Simulation summary

## barium strontium aluminum arsenide Ba$_{2}$SrAl$_{2}$As$_{4}$ (space group C2/m, #12), evaluated at temperature T = 600 K
r²SCAN+rVV10 results
median speed (heat carriers along the worst direction): 1.5 km/s
median lifetime (heat carriers along the worst direction): 7.2 ps

## calcium zinc germanide CaZn$_{4}$Ge$_{3}$ (space group P4/mmm, #123), $\mathrm{Al_{Ge}}$ (5-fold site), 1 in every 12 substituted
PET-OMAD-S (machine-learned potential) results
substitution energy: 0.2 eV

## zinc-blende GaAs (space group F-43m), O on As's site next to Sn on Ga's site
HSE results
transition level above valence band (+2/0): 0.21 eV
transition level below conduction band (+2/0): 1.13 eV

## FeCaSi$_{2}$O$_{6}$ (space group C2/c, #15)
vdW-DF3-opt2 results
formation energy: -2.7 eV per atom
lab value: formation enthalpy = -2839 kJ/mol (clinohedenbergite, 298 K, assessed, adjusted to phase-equilibrium data)

## scandium carbide Sc$_{4}$C$_{3}$ (space group I-43d, #220)
PET-OMat-S (machine-learned potential) results
formation energy: -0.5 eV per atom

## gold aluminum gallium selenide Au$_{2}$AlGaSe$_{4}$ (space group I-4, #82)
HSE results
formation energy: -0.5 eV per atom

## Sm3AgN (space group Imma)
r²SCAN results
density: 8.16 g/cm³
energy above competing phases: -16 meV/atom
states at Fermi level: 0.70 per eV per atom

## P3$_{2}$21 SiO$_{2}$(01-11) with a F-43m BeS(110) overlayer
r²SCAN+rVV10 results
work of separation: 0.60 J/m²
shortest distance across: 1.50 Å
interface dipole: -0.39 eV

## hafnium tin antimonide Hf$_{2}$SnSb$_{3}$ (space group P-4m2, #115), (100) in-plane biaxial strain of +2.25%
GGA-PBEsol results
lowest optical phonon at the zone centre (negative if imaginary): 54.25 cm⁻¹

## Ca6Lu4CoNi15GaSi3 (space group P-1)
r²SCAN results
bulk modulus: 109 GPa

## intermetallic TaW$_{4}$Ir$_{5}$ (space group P4/mmm, #123)
r²SCAN results
interband ε2 (3 eV): 24
interband ε2 (5 eV): 15

## Pnma GeSe(001) on I4/mmm Sr$_{4}$As$_{2}$O(001)
r²SCAN+rVV10 with HSE06 band edges results
valence offset (film less substrate): -0.33 eV
conduction offset (film less substrate): -0.75 eV

## RbMgPuSe3 (space group Cmcm)
r²SCAN+rVV10 results
hole mass (along a): 25 m_e

## intermetallic La$_{3}$IrSn (space group Pnma, #62), (011) surface plane
r²SCAN results
work function: 3.1 eV

## florenskyite (FeTiP), dilute Ge impurity
r²SCAN results
remark: it replaces P; with a chemical potential of -2.33 eV for the replaced atom
heat of solution from its element: -0.82 eV

## ScTaFe2 (space group P4/mmm)
r²SCAN results
interband ε2 (3 eV): 24
interband ε2 (5 eV): 13